First-principles data

r2SCAN run on HfZrAg6 (Pmm2) finished: second-order elastic constant C44 = 39.7 GPa, second-order elastic constant C55 = 29.8 GPa, second-order elastic constant C66 = 29.0 GPa
r²SCAN+rVV10 run on 1L-GeSe/In (101) finished: unrelaxed work of separation W_sep = 0.544 J/m2, vertical distance between the monolayer and the surface = 3.13 Å, WF of the contact = 3.93 eV, ΔE_vac on adding the sheet = 0.208 eV
r²SCAN+rVV10 run on C6H8AgIN2 (P-1) finished: second-order elastic constant C24 = 0.3 GPa, second-order elastic constant C25 = -0.1 GPa, second-order elastic constant C26 = -0.8 GPa, second-order elastic constant C34 = 4.7 GPa, second-order elastic constant C35 = -3.5 GPa, second-order elastic constant C36 = 1.2 GPa
r²SCAN+rVV10 run on F-43m SiC(110) on F-43m InAs(110), fit 2 finished: W_sep = 1.70 J/m2, shortest distance across the interface = 2.03 Å, interfacial dipole shift = 0.430 eV
r2SCAN run on Sr2Bi2O5 (P21/c) finished: Sr RMS displacement per axis at 0 K = 0.043 Å, Bi RMS displacement per axis at 0 K = 0.032 Å, O RMS displacement per axis at 0 K = 0.065 Å
r²SCAN with HSE06 band edges run on Li4UO5 (I4/m), nitrogen on the oxygen site, crystallographic site 2b, atomic coordinates (0, 0, 0.5) finished: unpaired-spin count for q = +1 = 2, unpaired-spin count for q = 0 = 1, unpaired-spin count for q = -1 = 0.00
r2SCAN run on WIr3 (Pmmn) finished: R at λ = 450 nm = 62 %, R at λ = 550 nm = 61 %, R at λ = 633 nm = 60 %, R at λ = 650 nm = 60 %
HSE06 run on Li3VO4 (Pmn21) finished: high-frequency dielectric constant = 2.98, refractive index = 1.73, birefringence magnitude = 0.046, reflectance R (hν < Eg) = 0.071, electronic polarizability = 7.95 Å³ per formula unit
r²SCAN+rVV10 run on Er3O3SeCl (R-3m), (0001) surface plane (remark: 4f levels left out) finished: surface ionization potential (IP) = 6.42 eV
r2SCAN run on HfRuPt2 (P4/mmm) finished: Hf-site field-gradient asymmetry parameter = 0.00, Ru-site field-gradient asymmetry parameter = 0.00
r²SCAN+rVV10 run on cubic NbN (100) deposited on hexagonal AlN (10-10) (remark: this method failed a lab check: work of separation) finished: W_sep = 1.75 J/m2
HSE06 run on PtS (P42/m), copper at an interstitial site finished: transition level ε(+1/0) measured from the VBM = 1.21 eV, transition level ε(+1/0) measured down from the CBM = 0.04 eV
HSE06 run on AcLaTl2Te3Se (Pm) finished: volume per atom = 38.3 Å³ per atom
r²SCAN+U run on LaMnO3 (Pm-3m) finished: average atomic basin volume of lanthanum from Bader analysis = 17.9 Å^3, average atomic basin volume of manganese from Bader analysis = 7.0 Å^3, average atomic basin volume of oxygen from Bader analysis = 11.6 Å^3
r2SCAN run on MgIn2HfO6 (R3), for T = 300 K finished: median MFP of heat-carrying phonons = 94 nm, κ-weighted median phonon speed = 3.1 km/s, median lifetime of the phonons responsible for heat conduction = 24 ps
r²SCAN with HSE06 band edges run on Ca2P2S6 (P21/c), nitrogen on the sulfur site, Wyckoff 4e, x = 0.08, y = 0.19, z = 0.93 finished: zero-phonon line for electron capture in charge state 0 = 3.09 eV, structural relaxation energy after a defect of charge 0 captures an electron = 0.83 eV, mean phonon energy Eph for capture of an electron by the 0 charge state = 51 meV, lower bound to the Huang-Rhys S factor for electron capture at a centre in charge state 0 = 16.2, classical ΔEb for nonradiative electron capture at charge 0 = 1.55 eV, PL peak position for radiative electron capture by the 0 charge state = 2.26 eV
r²SCAN, with independent particles run on Li2Y4InGe4 (C2/m) finished: extinction coefficient k of the film at 365 nm = 2.56, real part of the film's complex refractive index at 365 nm = 2.65
r²SCAN+rVV10 run on PdSnSe3 (C2/m) finished: band gap pressure coefficient = -131 meV/GPa, calculated change in band gap per unit volumetric strain = 3.06 eV, hydrostatic bulk modulus = 23.4 GPa
r2SCAN run on LuMg3Rh4 (R-3m) finished: volume per atom = 15.7 Å³ per atom
r2SCAN run on Y3GeN (Cmcm) (remark: metallic, and in good metals electrons carry most of the heat) finished: K/G = 1.65, longitudinal speed of sound = 5.53 km/s, transverse sound velocity = 3.20 km/s, average elastic wave velocity vm = 3.55 km/s, Debye temperature (ΘD) = 383 K, κL,min = 0.87 W/(m·K)
r2SCAN run on HfTi2C3 (P-3m1) finished: ΔEf = -0.97 eV atom⁻¹
r²SCAN+rVV10 shifted to the HSE06 gap run on Cs6UO6 (R-3) finished: optical absorption edge at 1 μm⁻¹ (direct transitions only) = 4.36 eV, calculated optical absorption onset relative to Eg = 0.70 eV, optical absorption edge at 10 μm⁻¹ (direct transitions only) = 4.80 eV, optical absorption coefficient for vertical transitions at a wavelength of 589 nm = 0.00 per μm, η_max of an ideal 0.5 μm thick solar cell (direct transitions only) = 0.0 %
r2SCAN run on ScIrSb (Pnma) finished: Fermi-level DOS including spin-orbit effects = 0.41 per eV per atom
HSE06+D3(BJ) run on ZrNbSe4 (P2/m) finished: volume per atom = 21.5 Å³ per atom
r2SCAN run on W4Co2C (Fd-3m) finished: ωp = 2.82 eV, root-mean-square Fermi velocity = 3.03 ×10⁵ m/s, interconnect figure of merit ρλ = 20.6 ×10⁻¹⁶ Ω m², degree of spin polarization of the current = 59 %
r²SCAN+U shifted to the HSE06 gap run on NaMnVO4 (Cmcm) finished: refractive index na at 589 nm = 2.06, refractive index at 589 nm for light polarized along b = 2.15, refractive index along the c axis at 589 nm = 2.05
HSE06 run on YNi2Sb (P63/mmc) finished: electronic density of states near the Fermi level (within about 0.2 eV) = 0.474 states/eV per atom
r²SCAN+rVV10 run on Rb3Ce2AcS6 (C2/m) finished: electron occupation of the 5f subshell per actinium atom = 0.4, mean energy of the filled actinium 5f states measured from the valence band edge = -2.75 eV, electron occupation of the 3p subshell per sulfur atom = 4.9, mean energy of the filled sulfur 3p states measured from the valence band edge = -2.90 eV
r²SCAN+U run on AgCu3Ni4O12 (Im-3) finished: calculated bandgap energy = 0.00 eV
r2SCAN run on La2AlGe2 (C2/c) finished: slope of ln(magnetic moment) vs. ln(volume) = 1.01, hydrostatic bulk modulus = 69.7 GPa
r²SCAN+rVV10 shifted to the HSE06 gap run on Sn2SeS3 (P-1) finished: index of refraction at 589 nm approximately perpendicular to the bc-plane = 2.79, RI at 589 nm (vibration direction 23° from b) = 2.96, n(589 nm) at 8° from c = 2.97
r²SCAN+rVV10 run on Ta2PtSe6 (C2/m) finished: ρλ figure of merit along the worst transport axis = 214 ×10⁻¹⁶ Ω m²